Computed values

Sr2InTeO6 (P21/c); r2SCAN meta-GGA; imaginary part of the interband dielectric function at 0.5 eV: 0.00; imaginary part of the interband dielectric function at 0.75 eV: 0.00; imaginary part of the interband dielectric function at 1 eV: 0.00; imaginary part of the interband dielectric function at 1.25 eV: 0.00; imaginary part of the interband dielectric function at 1.5 eV: 0.07; imaginary part of the interband dielectric function at 2 eV: 1.8
Mg2InN (No. 63); r2SCAN meta-GGA; imaginary part of the interband dielectric function at 0.5 eV: 1.7; imaginary part of the interband dielectric function at 0.75 eV: 7.0; imaginary part of the interband dielectric function at 1 eV: 42; imaginary part of the interband dielectric function at 1.25 eV: 19; imaginary part of the interband dielectric function at 1.5 eV: 11; imaginary part of the interband dielectric function at 2 eV: 14
YbAu2Si2 (I4/mmm); r2SCAN meta-GGA; imaginary part of the interband dielectric function at 0.5 eV: 67; imaginary part of the interband dielectric function at 0.75 eV: 55; imaginary part of the interband dielectric function at 1 eV: 22; imaginary part of the interband dielectric function at 1.25 eV: 17; imaginary part of the interband dielectric function at 1.5 eV: 11; imaginary part of the interband dielectric function at 2 eV: 12
Zn2Ga2Sn (No. 139); r2SCAN meta-GGA; imaginary part of the interband dielectric function at 3 eV: 9.0; imaginary part of the interband dielectric function at 5 eV: 2.0
SrPd12 (I4/mmm); r2SCAN meta-GGA; imaginary part of the interband dielectric function at 0.5 eV: 116; imaginary part of the interband dielectric function at 0.75 eV: 57; imaginary part of the interband dielectric function at 1 eV: 35; imaginary part of the interband dielectric function at 1.25 eV: 33; imaginary part of the interband dielectric function at 1.5 eV: 26; imaginary part of the interband dielectric function at 2 eV: 19
CaYMg2 (No. 123); r2SCAN meta-GGA; imaginary part of the interband dielectric function at 0.5 eV: 66; imaginary part of the interband dielectric function at 0.75 eV: 37; imaginary part of the interband dielectric function at 1 eV: 18; imaginary part of the interband dielectric function at 1.25 eV: 16; imaginary part of the interband dielectric function at 1.5 eV: 16; imaginary part of the interband dielectric function at 2 eV: 9.7
Sr2Ni4GeAs3 (No. 115); r2SCAN meta-GGA; imaginary part of the interband dielectric function at 3 eV: 5.9; imaginary part of the interband dielectric function at 5 eV: 8.0
Ni2CoSb (P4/mmm); r2SCAN meta-GGA; imaginary part of the interband dielectric function at 0.5 eV: 20; imaginary part of the interband dielectric function at 0.75 eV: 32; imaginary part of the interband dielectric function at 1 eV: 37; imaginary part of the interband dielectric function at 1.25 eV: 29; imaginary part of the interband dielectric function at 1.5 eV: 26; imaginary part of the interband dielectric function at 2 eV: 21
FeRh2 (No. 164); r2SCAN meta-GGA; imaginary part of the interband dielectric function at 3 eV: 15; imaginary part of the interband dielectric function at 5 eV: 5.5
TiCu4Zn3 (No. 123); r2SCAN meta-GGA; imaginary part of the interband dielectric function at 0.5 eV: 91; imaginary part of the interband dielectric function at 0.75 eV: 47; imaginary part of the interband dielectric function at 1 eV: 37; imaginary part of the interband dielectric function at 1.25 eV: 24; imaginary part of the interband dielectric function at 1.5 eV: 21; imaginary part of the interband dielectric function at 2 eV: 18
SrAg2TeSe4 (No. 74); r2SCAN+rVV10; imaginary part of the interband dielectric function at 3 eV: 6.5; imaginary part of the interband dielectric function at 5 eV: 4.6
LaMgSn (P63/mmc); r2SCAN meta-GGA; imaginary part of the interband dielectric function at 3 eV: 16; imaginary part of the interband dielectric function at 5 eV: 8.1
Sc2Rh4Pt2B (I4/mmm); r2SCAN meta-GGA; imaginary part of the interband dielectric function at 3 eV: 19; imaginary part of the interband dielectric function at 5 eV: 8.9
BaCaCu2Si2 (No. 164); r2SCAN meta-GGA; imaginary part of the interband dielectric function at 0.5 eV: 14; imaginary part of the interband dielectric function at 0.75 eV: 17; imaginary part of the interband dielectric function at 1 eV: 24; imaginary part of the interband dielectric function at 1.25 eV: 21; imaginary part of the interband dielectric function at 1.5 eV: 16; imaginary part of the interband dielectric function at 2 eV: 9.4
La3PtAg2 (No. 65); r2SCAN meta-GGA; imaginary part of the interband dielectric function at 0.5 eV: 75; imaginary part of the interband dielectric function at 0.75 eV: 37; imaginary part of the interband dielectric function at 1 eV: 24; imaginary part of the interband dielectric function at 1.25 eV: 18; imaginary part of the interband dielectric function at 1.5 eV: 13; imaginary part of the interband dielectric function at 2 eV: 13
Mn6ZnGe6 (P6/mmm); r2SCAN meta-GGA; imaginary part of the interband dielectric function at 3 eV: 16; imaginary part of the interband dielectric function at 5 eV: 13
Ba3Ir2Ga4 (No. 12); r2SCAN meta-GGA; imaginary part of the interband dielectric function at 3 eV: 8.5; imaginary part of the interband dielectric function at 5 eV: 6.2
GaBi (P4/nmm); r2SCAN+rVV10; imaginary part of the interband dielectric function at 0.5 eV: 43; imaginary part of the interband dielectric function at 0.75 eV: 24; imaginary part of the interband dielectric function at 1 eV: 25; imaginary part of the interband dielectric function at 1.25 eV: 25; imaginary part of the interband dielectric function at 1.5 eV: 21; imaginary part of the interband dielectric function at 2 eV: 24
LaAgIn2 (Cmcm); r2SCAN meta-GGA; imaginary part of the interband dielectric function at 3 eV: 13; imaginary part of the interband dielectric function at 5 eV: 5.9
SrYAuSi3 (Fmmm); r2SCAN meta-GGA; imaginary part of the interband dielectric function at 0.5 eV: 19; imaginary part of the interband dielectric function at 0.75 eV: 15; imaginary part of the interband dielectric function at 1 eV: 11; imaginary part of the interband dielectric function at 1.25 eV: 7.1; imaginary part of the interband dielectric function at 1.5 eV: 11; imaginary part of the interband dielectric function at 2 eV: 17
Rh4IrPt3 (No. 12); r2SCAN meta-GGA; imaginary part of the interband dielectric function at 3 eV: 14; imaginary part of the interband dielectric function at 5 eV: 4.0
Sc2Ru12Si7 (No. 174); r2SCAN meta-GGA; imaginary part of the interband dielectric function at 0.5 eV: 112; imaginary part of the interband dielectric function at 0.75 eV: 63; imaginary part of the interband dielectric function at 1 eV: 45; imaginary part of the interband dielectric function at 1.25 eV: 33; imaginary part of the interband dielectric function at 1.5 eV: 26; imaginary part of the interband dielectric function at 2 eV: 24
Sc3Ag2Au (No. 123); r2SCAN meta-GGA; imaginary part of the interband dielectric function at 3 eV: 7.9; imaginary part of the interband dielectric function at 5 eV: 6.8
Ti4FeCo3 (P4/mmm); r2SCAN meta-GGA; imaginary part of the interband dielectric function at 3 eV: 27; imaginary part of the interband dielectric function at 5 eV: 9.3